formula  theory  remark  result
Cmcm ZrSi2(021) on F-43m ZnSe(110)  r²SCAN+rVV10  this method failed a lab check: work of separation  work of separation per unit area 0.724 J/m^2
P63/mmc MoTe2(0001) on Pn-3m Cu2O(111)  r²SCAN+rVV10  -  work of separation per unit area 0.655 J/m^2; minimum distance across the interface d_min 2.62 Å; potential step due to the interface dipole -0.656 eV
film of Sb(0001) on CaZnF₄(001)  r²SCAN+rVV10  this method failed a lab check: work of separation  work of separation per unit area 0.29 J/m^2
Cu₃Au(111) on a CoSi₂(110) substrate  r²SCAN+rVV10  -  interface separation energy 3.06 J/m^2; work of adhesion (lesser of the work of separation and twice the metal surface energy) 3.06 J/m^2; contact angle 28 °; vertical distance across the interface 2.02 Å
R-3m Bi2Se3(0001) on P21/c TaON(100)  r²SCAN+rVV10  -  work of separation per unit area 0.282 J/m^2; minimum distance across the interface d_min 2.84 Å; potential step due to the interface dipole -0.368 eV
film of La₂Si₂O₇(001) on CaGa₄O₇(100)  r²SCAN+rVV10  -  work of separation per unit area 2.17 J/m^2; minimum distance across the interface d_min 1.85 Å; potential step due to the interface dipole -0.02 eV
film of La₃TaO₇(100) on CaO(100)  r²SCAN+rVV10  -  work of separation per unit area 0.845 J/m^2; minimum distance across the interface d_min 2.38 Å; potential step due to the interface dipole -1.25 eV
film of Li₂CeN₂(0001) on rhombohedral InSe(0001)  r²SCAN+rVV10  -  work of separation per unit area 0.40 J/m^2; minimum distance across the interface d_min 2.62 Å; potential step due to the interface dipole -1.66 eV
film of Ag₂SO₄(011) on CuInSe₂(110)  r²SCAN+rVV10  -  work of separation per unit area 0.804 J/m^2; minimum distance across the interface d_min 2.14 Å; potential step due to the interface dipole 0.0661 eV
film of Co₂Si(100) on YOF(011̄2)  r²SCAN+rVV10  this method failed a lab check: work of separation  work of separation per unit area 1.92 J/m^2
film of ZrSiSe(001) on Bi₁₂SiO₂₀(100)  r²SCAN+rVV10  this method failed a lab check: work of separation  work of separation per unit area 0.39 J/m^2
Fm-3m TaN(100) on I4/mmm K2UO4(001)  r²SCAN+rVV10  this method failed a lab check: work of separation  work of separation per unit area 1.05 J/m^2
film of Ca(100) on cubic CsPbBr₃(100)  r²SCAN+rVV10  this method failed a lab check: work of separation  work of separation per unit area 2.48 J/m^2
film of CaF₂(111) on Er₂O₂Se(0001)  r²SCAN+rVV10  -  work of separation per unit area 1.66 J/m^2; minimum distance across the interface d_min 2.25 Å; potential step due to the interface dipole -0.130 eV
film of Al(111) on SnWO₄(010)  r²SCAN+rVV10  this method failed a lab check: work of separation  work of separation per unit area 0.369 J/m^2
V(110) on Ti-ended Ti2AlN(0001) (211 MAX structure)  r²SCAN+rVV10  -  interface separation energy 5.04 J/m^2; work of adhesion (lesser of the work of separation and twice the metal surface energy) 5.04 J/m^2; contact angle 43.7 °; vertical distance across the interface 2.33 Å
film of Ag(100) on NaI(100)  r²SCAN+rVV10  this method failed a lab check: work of separation  work of separation per unit area 0.439 J/m^2
film of Ga₂AsP(100) [zincblende (110)] on cubic ZnS(110)  r²SCAN+rVV10  -  work of separation per unit area 1.69 J/m^2; minimum distance across the interface d_min 2.32 Å; potential step due to the interface dipole -0.0171 eV
Pb(001) on a TiO2-terminated SrTiO₃(001) substrate  r²SCAN+rVV10  this method failed a lab check: a work of adhesion's change between two substrates  interface separation energy 0.49 J/m^2; work of adhesion (lesser of the work of separation and twice the metal surface energy) 0.49 J/m^2; contact angle 87 °
P4/nmm SrHBr(001) on P-42m AgIn5Se8(001)  r²SCAN+rVV10  -  work of separation per unit area 0.351 J/m^2; minimum distance across the interface d_min 3.00 Å; potential step due to the interface dipole -0.0128 eV
film of MnPd(110) on BeS(110)  r²SCAN+rVV10  this method failed a lab check: work of separation  work of separation per unit area 1.16 J/m^2
film of BaCu₂O₂(001) on rhombohedral CuAlO₂(011̄2)  r²SCAN+rVV10  -  work of separation per unit area 1.27 J/m^2; minimum distance across the interface d_min 1.88 Å; potential step due to the interface dipole -2.05 eV
film of IrSi(101) on BaCu₂O₂(112)  r²SCAN+rVV10  this method failed a lab check: work of separation  work of separation per unit area 2.38 J/m^2
I4/mmm K2HgO2(110) on Pm-3m K3AuO(110)  r²SCAN+rVV10  -  work of separation per unit area 0.341 J/m^2; minimum distance across the interface d_min 2.59 Å; potential step due to the interface dipole 0.987 eV
F-43m GaSb(110) on F-43m CdSe(110)  r²SCAN+rVV10  -  work of separation per unit interface area 1.11 J/m^2; closest atomic contact across the interface 2.48 Å; interface dipole barrier -0.20 eV
Ir(111) on a V-terminated V₂AlC(0001) substrate  r²SCAN+rVV10  this method failed its lab check  interface separation energy 6.43 J/m^2; work of adhesion (lesser of the work of separation and twice the metal surface energy) 5.81 J/m^2; contact angle 0 °
film of CaGe₂O₅(101̄) on GeSb₂Te₄(0001)  r²SCAN+rVV10  -  work of separation per unit area 0.420 J/m^2; minimum distance across the interface d_min 2.76 Å; potential step due to the interface dipole -0.395 eV
film of SrCl₂(110) on K₂PtCl₆(110)  r²SCAN+rVV10  -  work of separation per unit area 0.25 J/m^2; minimum distance across the interface d_min 3.08 Å; potential step due to the interface dipole 0.24 eV
P4/mmm TiAlN2(001) [rock salt (100)] on Pm-3n Nb3Sn(100)  r²SCAN+rVV10  -  work of separation per unit area 2.50 J/m^2; minimum distance across the interface d_min 2.16 Å; contact potential difference Φ(TiAlN₂) − Φ(Nb₃Sn) -1.97 eV
Fm-3m Al(111) on P-3m1 MgBr2(0001)  r²SCAN+rVV10  this method failed a lab check: work of separation  work of separation per unit area 0.230 J/m^2
Pa-3 RuS2(100) on Fm-3m CaS(100)  r²SCAN+rVV10  -  work of separation per unit area 1.08 J/m^2; minimum distance across the interface d_min 2.69 Å; potential step due to the interface dipole 1.44 eV
film of Hf₂Te(100) on YPd₃(111)  r²SCAN+rVV10  -  work of separation per unit area 2.41 J/m^2; minimum distance across the interface d_min 2.66 Å; contact potential difference Φ(Hf₂Te) − Φ(YPd₃) -0.10 eV